[HISS] Zr-Cu-Al compound ZrCuAl (space group Imma, orthorhombic): longitudinal speed of sound in a polycrystal = 6.181 km/s, transverse speed of sound in a polycrystal = 3.680 km/s, elastic Debye temperature = 477.6 K
[PET-OMat-S (machine-learned potential)] GeMg₆O₈ (space group Fm3̄m, cubic): longitudinal speed of sound in a polycrystal = 8.371 km/s, transverse speed of sound in a polycrystal = 5.067 km/s, elastic Debye temperature = 768.5 K